* CsKAgP (P21/m): r²SCAN+rVV10 DOS effective mass md* of the conduction band 0.52 m0, conduction band effective density of states Nc at 300 K 9.3e+18 per cm³, gap to the next-higher conduction band 0.62 eV, mh 3.8 m0, m*_DOS,h 7.3 m0, 300 K effective density of valence-band states NV 4.9e+20 per cm³
* uranium neptunium nitride (U2NpN6) (C2/m): r²SCAN DOS effective mass md* of the conduction band 3.1 m0, conduction band effective density of states Nc at 300 K 1.4e+20 per cm³, energy offset of the next same-spin conduction band 0.11 eV, separation between Ec↑ and Ec↓ 0.37 eV, mh 2.2 m0, m*_DOS,h 2.0 m0